First-principles data

orthorhombic Ti2Ca3O7 (Pbcn)
functional: r2SCAN
cell volume (Z = 4): 572.2 Å³

LiLa4RhO8 (Cmmm)
functional: r2SCAN
conventional cell volume (28 atoms): 410.5 Å³
volume per atom: 14.66 Å³

CsRbAg6TeS3 (Cm)
functional: PBEsol
unit cell volume: 733.7 Å³
number of formula units Z: 2

Ca3MnC4 (C2/m)
functional: MACE-MPA-0 (machine-learned potential)
unit cell volume: 258.9 Å³
number of formula units Z: 2